According to r2SCAN, monoclinic VTaGe₄ [C2/m, monoclinic] has an energy above the hull (EAH) of 137 meV atom⁻¹, an E_coh per atom of 4.79 eV atom⁻¹, a DOS(E_F) of 0.33 per eV per atom, a band-structure Sommerfeld coefficient γ_band of 4.62 mJ/(mol K²), a calculated density of 9.43 g cm⁻³ and a formation energy E_f calculated with spin–orbit coupling (SOC) of -0.099 eV atom⁻¹. According to r2SCAN+rVV10, triclinic Nb₂CrTe₂Se₄ [P1, triclinic] has an energy above the hull (EAH) of 81 meV atom⁻¹, an E_coh per atom of 4.41 eV atom⁻¹, a DOS(E_F) of 0.51 per eV per atom, a band-structure Sommerfeld coefficient γ_band of 10.89 mJ/(mol K²), a calculated density of 6.33 g cm⁻³ and a formation energy E_f calculated with spin–orbit coupling (SOC) of -0.733 eV atom⁻¹. At the PBEsol+DMFT level, MoPt2 [Immm] (-1.5% uniaxial strain along [100]) shows a linear specific heat coefficient γ of 4.668 mJ/(mol K²). According to r2SCAN+rVV10, monoclinic SnSiS₃ [P2₁/c, monoclinic] has an entropy of lattice vibrations at 50 K of 21.0 J/(mol K), an entropy of lattice vibrations at 100 K of 54.0 J/(mol K), an entropy of lattice vibrations at 200 K of 109.0 J/(mol K), an entropy of lattice vibrations at 298 K of 149.5 J/(mol K), an entropy of lattice vibrations at 600 K of 230.0 J/(mol K) and an entropy of lattice vibrations at 1000 K of 292.0 J/(mol K).